According to r²SCAN, CoPtBe2 in I4/mmm has a modulus of elasticity in shear of 125 GPa and a Young's modulus E of 316 GPa.
According to r²SCAN, PbO in P63/mmc has a crystallographic density Dx of 10.36 g/cm3, a formation energy with respect to competing phases of 333 meV atom⁻¹ and a DOS(EF) of 0.02 per eV per atom. Experiment gives PbO (red, tetragonal (litharge), P4/nmm) a density of 9.34 g/cm³ (303 K).
At the rev-vdW-DF2 level, AcSbTe in I4/mmm shows an atomic volume of 33.6 Å3/atom.
At the r²SCAN level, RhPtGe in P-62m shows a crystallographic density Dx of 13.83 g/cm3, a cohesive energy (E_coh) of 5.39 eV/atom and a DOS(EF) of 0.65 per eV per atom.